1. CaRu2Si2 (space group I4/mmm): r²SCAN+rVV10 cell volume per atom 16.7 A^3/atom